Calculated properties

With r²SCAN+U, we obtain for RbMnF4 [P21/c] a vibrational entropy S_vib at T = 50 K of 20.4 J/(mol K), a vibrational entropy S_vib at T = 100 K of 58.8 J/(mol K), a vibrational entropy S_vib at T = 200 K of 124.8 J/(mol K), a vibrational entropy S_vib at T = 298 K of 172.8 J/(mol K), a vibrational entropy S_vib at T = 600 K of 268.8 J/(mol K) and a vibrational entropy S_vib at T = 1000 K of 343.2 J/(mol K).
With PBEsol+DMFT, we obtain for hexagonal WRu3Co2 intermetallic [P-6m2] an electronic specific heat coefficient of 43.458 mJ/(mol K²).
With r2SCAN meta-GGA, we obtain for tetragonal SnFeOS [P4/nmm] a formation energy relative to the convex hull of 189 meV per atom, a cohesive energy of 4.22 eV atom⁻¹, a density of states at the Fermi energy of 0.24 per eV per atom, a bare Sommerfeld coefficient of 2.20 mJ/(mol K²), a density of 5.29 g/cm^3 and a DFT+SOC formation energy of -0.781 eV atom⁻¹.
Calculations on α-CdSO4 [Pmn21] (at 4 GPa) with PET-OMAD-S (machine-learned potential) yield a lowest optical-branch frequency at the BZ center (negative for an imaginary mode) of 60.48 cm⁻¹, an average linear CTE at 300 K of 6.971 10⁻⁶/K, a mean Gruneisen parameter ⟨γ⟩ (300 K) of 0.766, a Cp(300 K) of 101.52 J/(mol K) and a S(298.15 K) of 123.30 J/(mol K). Experiment gives CdSO4 (orthorhombic, Pmn21) at ambient pressure a heat capacity of 99.6 J/(mol K) and a standard entropy of 123 J/(mol K) (298 K).
Calculations on tetragonal lanthanum molybdenum nitride La3Mo2N6 [I4/mmm] with r2SCAN meta-GGA yield a formation energy relative to the convex hull of 53 meV per atom, a cohesive energy of 5.96 eV atom⁻¹, a density of states at the Fermi energy of 0.38 per eV per atom, a bare Sommerfeld coefficient of 10.0 mJ/(mol K²) and a density of 7.19 g/cm^3.
Calculations on orthorhombic titanium indium antimonide Ti12In3Sb [Pmmm] with r2SCAN meta-GGA yield a formation energy relative to the convex hull of 13 meV per atom, a cohesive energy of 4.37 eV atom⁻¹, a density of states at the Fermi energy of 0.96 per eV per atom, a bare Sommerfeld coefficient of 36.2 mJ/(mol K²), a density of 5.99 g/cm^3 and a DFT+SOC formation energy of -0.247 eV atom⁻¹.
Calculations on monoclinic iron nickel germanide Fe3Ni6Ge [P21/m] with r2SCAN meta-GGA yield a formation energy relative to the convex hull of 44 meV per atom, a cohesive energy of 4.70 eV atom⁻¹, a density of states at the Fermi energy of 0.62 per eV per atom, a bare Sommerfeld coefficient of 14.7 mJ/(mol K²) and a density of 8.75 g/cm^3.
Calculations on TiAl3-type InPd3 with r2SCAN meta-GGA yield a vibrational entropy S_vib at T = 50 K of 18.8 J/(mol K), a vibrational entropy S_vib at T = 100 K of 58.8 J/(mol K), a vibrational entropy S_vib at T = 200 K of 117.6 J/(mol K), a vibrational entropy S_vib at T = 298 K of 155.2 J/(mol K), a vibrational entropy S_vib at T = 600 K of 224.0 J/(mol K) and a vibrational entropy S_vib at T = 1000 K of 274.4 J/(mol K).
With r²SCAN, harmonic, at constant volume, we obtain for delafossite CoCuO2 (element: Cu) a constant-volume heat capacity at 298 K (r2SCAN, harmonic approximation) of 70.8 J/(mol K).
Calculations on CaLu2Ru [P4/mmm] with PBEsol+DMFT yield an electronic specific heat coefficient of 4.956 mJ/(mol K²).
With PBEsol+DMFT, we obtain for monoclinic Fe3CoMn2 intermetallic [C2/m] (+1.6% biaxial strain in the (001) plane) an electronic specific heat coefficient of 55.116 mJ/(mol K²).
With r2SCAN meta-GGA, we obtain for orthorhombic nickel iridium silicide NiIrSi2 [Pmm2] a formation energy relative to the convex hull of 140 meV per atom, a cohesive energy of 5.78 eV atom⁻¹, a density of states at the Fermi energy of 0.29 per eV per atom, a bare Sommerfeld coefficient of 2.72 mJ/(mol K²), a density of 10.22 g/cm^3 and a DFT+SOC formation energy of -0.484 eV atom⁻¹.
With r2SCAN meta-GGA, we obtain for tetragonal In2Cu2Pt2ZrHf [P-4m2] a formation energy relative to the convex hull of 37 meV per atom, a cohesive energy of 5.14 eV atom⁻¹, a density of states at the Fermi energy of 0.34 per eV per atom, a bare Sommerfeld coefficient of 6.40 mJ/(mol K²), a density of 12.34 g/cm^3 and a DFT+SOC formation energy of -0.638 eV atom⁻¹.
Calculations on Hf0.64Lu0.36OxNy glass (N/(N+O) = 0.5) with r²SCAN+rVV10 (remark: a learned potential made the glass) yield a vibrational entropy at 300 K of 2.71 k_B per atom and a vibrational zero-point energy of 63.4 meV per atom.
With PBEsol+DMFT, we obtain for Zr2IrNiGe4 [Pm] (-1.5% uniaxial strain along [001]) an electronic specific heat coefficient of 6.384 mJ/(mol K²).
With PBEsol+DMFT, we obtain for tetragonal iron cobalt gallium germanide FeCoGaGe [P4/mmm] (2 + 2 superlattice) an electronic specific heat coefficient of 9.048 mJ/(mol K²).
Calculations on Al2AsP [P-4m2] with harmonic phonons in HSE06 (as a correction to r²SCAN's) yield a HSE06 harmonic constant-volume heat capacity CV at 298 K of 84.8 J/(mol K), an upper edge divided by lower edge of the lowest-frequency gap in the HSE06 phonon spectrum (set to 1 without a gap) of 1.17, a highest Γ-point phonon frequency without LO-TO splitting (HSE06) of 422 cm⁻¹, a minimum phonon frequency ω_min from the HSE06 hybrid functional (negative if imaginary, otherwise 0) of 0 cm⁻¹, a lowest ω_opt(Γ) from HSE06 (< 0 if imaginary) of 129 cm⁻¹ and an average phonon frequency (HSE06) of 275 cm⁻¹.
With r²SCAN+rVV10, we obtain for trigonal MnBaP2Se8 [P-3] a formation energy relative to the convex hull of 104 meV per atom, a cohesive energy of 3.48 eV atom⁻¹, a density of states at the Fermi energy of 0.08 per eV per atom, a bare Sommerfeld coefficient of 2.3 mJ/(mol K²) and a density of 5.00 g/cm^3.
Calculations on triclinic cobalt rhodium bismuth phosphide CoRh3Bi4P4 [P1] (-3% biaxial strain in the (100) plane) with PBEsol+DMFT yield an electronic specific heat coefficient of 4.96 mJ/(mol K²).
With r²SCAN+rVV10, we obtain for As24Se68Te8 glass (remark: a learned potential made the glass) a vibrational entropy at 300 K of 5.28 k_B per atom and a vibrational zero-point energy of 24.4 meV per atom.
Calculations on a slab model of the (100) surface of strontium copper arsenide SrCu2As2 (about 11 Å thick (on the ordered crystal's own axes), with Pd for the outermost Cu) with PBEsol+DMFT yield an electronic specific heat coefficient of 4.380 mJ/(mol K²).
With r²SCAN+rVV10, we obtain for AgBi5Se8 [F-43m] a Cv (T = 50 K) of 195 J/(mol K), a Cv (T = 100 K) of 291 J/(mol K), a Cv (T = 200 K) of 332 J/(mol K), a Cv (T = 298 K) of 342 J/(mol K), a Cv (T = 600 K) of 347 J/(mol K) and a Cv (T = 1000 K) of 349 J/(mol K).
Calculations on trigonal calcium manganese arsenide CaMn2As2 [P-3m1] with r²SCAN, quasi-harmonic to first order, at constant pressure, with the electrons' part, if any yield a constant-pressure heat capacity Cp at 300 K computed with the r2SCAN functional of 119.5 J/(mol K).
Calculations on monoclinic PdGeSe3 [C2/m] with r²SCAN+rVV10 yield a Cv (T = 50 K) of 42.0 J/(mol K), a Cv (T = 100 K) of 79.5 J/(mol K), a Cv (T = 200 K) of 109.0 J/(mol K), a Cv (T = 298 K) of 117.0 J/(mol K), a Cv (T = 600 K) of 122.5 J/(mol K) and a Cv (T = 1000 K) of 124.0 J/(mol K).
Calculations on monoclinic Eu3ZrP4O16 [Cm] with r2SCAN meta-GGA yield a formation energy relative to the convex hull of 0.0 meV per atom, a cohesive energy of 6.01 eV atom⁻¹, a density of states at the Fermi energy of 0.58 per eV per atom, a bare Sommerfeld coefficient of 32.9 mJ/(mol K²) and a density of 5.19 g/cm^3.
Calculations on monoclinic vanadium chromium gallium nitride V2Cr4Ga3N3 [C2/c] with r2SCAN meta-GGA yield a formation energy relative to the convex hull of 50 meV per atom, a cohesive energy of 4.46 eV atom⁻¹, a density of states at the Fermi energy of 0.25 per eV per atom, a bare Sommerfeld coefficient of 7.1 mJ/(mol K²) and a density of 6.59 g/cm^3.
With r2SCAN meta-GGA, we obtain for tetragonal Y3Co2Cu intermetallic [P4/mmm] a formation energy relative to the convex hull of 16 meV per atom, a cohesive energy of 4.43 eV atom⁻¹, a density of states at the Fermi energy of 0.51 per eV per atom, a bare Sommerfeld coefficient of 7.26 mJ/(mol K²) and a density of 6.21 g/cm^3.
Calculations on SrGa2Sn2 [I4/mmm] with r2SCAN meta-GGA yield a formation energy relative to the convex hull of 113 meV per atom, a cohesive energy of 3.11 eV atom⁻¹, a density of states at the Fermi energy of 0.35 per eV per atom, a bare Sommerfeld coefficient of 4.10 mJ/(mol K²), a density of 5.78 g/cm^3 and a DFT+SOC formation energy of -0.307 eV atom⁻¹.
With r2SCAN meta-GGA, we obtain for rhombohedral barium gold tin silicide Ba2Au6SnSi [R-3m] a formation energy relative to the convex hull of 60 meV per atom, a cohesive energy of 3.80 eV atom⁻¹, a density of states at the Fermi energy of 0.36 per eV per atom, a bare Sommerfeld coefficient of 8.5 mJ/(mol K²), a density of 10.61 g/cm^3 and a DFT+SOC formation energy of -0.544 eV atom⁻¹.
Calculations on tetragonal V2Pd9Sn intermetallic [P4/mmm] with r2SCAN meta-GGA yield a formation energy relative to the convex hull of 7 meV per atom, a cohesive energy of 4.47 eV atom⁻¹, a density of states at the Fermi energy of 0.39 per eV per atom, a bare Sommerfeld coefficient of 11.2 mJ/(mol K²), a density of 10.82 g/cm^3 and a DFT+SOC formation energy of -0.343 eV atom⁻¹.
With PBEsol+DMFT, we obtain for trigonal manganese oxide Mn6O [P-31m] (-0.75% uniaxial strain along [11-20]) an electronic specific heat coefficient of 36.288 mJ/(mol K²).
Calculations on monoclinic BiLa4AsTe2 [P2/m] with r²SCAN+rVV10 yield a formation energy relative to the convex hull of 20 meV per atom, a cohesive energy of 5.17 eV atom⁻¹, a density of states at the Fermi energy of 0.47 per eV per atom, a bare Sommerfeld coefficient of 8.80 mJ/(mol K²), a density of 6.81 g/cm^3 and a DFT+SOC formation energy of -1.726 eV atom⁻¹.